Calculated properties

## HgHfSe2 [R3m]
r2SCAN+rVV10 shifted to the HSE06 gap results
RI at 589 nm (polarization ⊥ c): 4.52
refractive index along the c axis at 589 nm: 3.31

## Mg2ScO2(BO3) [Pbam]
r2SCAN shifted to the HSE06 gap results
refractive index at 589 nm for light polarized along a: 1.78
n_b(589 nm): 1.74
refractive index along the c axis at 589 nm: 1.79

## Sr2CrUO6 [P21/c]
r2SCAN+U shifted to the HSE06 gap results
n_b(589 nm): 2.11
refractive index at 589 nm at 7° to the c axis: 2.11
n (λ = 589 nm, E nearly ⊥ bc): 2.12

## CsK2Fe3(P2O7)2Cl [P-1]
r2SCAN+U shifted to the HSE06 gap results
refractive index for 589 nm light polarised at an angle of 6° to the b-axis: 1.64
refractive index at 589 nm nearly normal to the ab plane: 1.66
refractive index at 589 nm in a direction 5° from the a axis: 1.68